First-principles data

Calculations on Cs₂SbBrCl₄ (space group I4mm, #107) with r2SCAN+rVV10 yield a net magnetic moment of 0.00 μB/formula unit.
With GGA-PBEsol, we obtain for MgZr2CF4 (space group P-3m1) a net magnetic moment of 0.00 μB/formula unit.